Calculated properties

Er₂Au₂In in P4/mbm by r²SCAN → erbium 5d density of states at the Fermi energy per eV per erbium atom 0.77, gold 5d density of states at the Fermi energy per eV per gold atom 0.066, indium 5s density of states at the Fermi energy per eV per indium atom 0.037, indium 5p density of states at the Fermi energy per eV per indium atom 0.42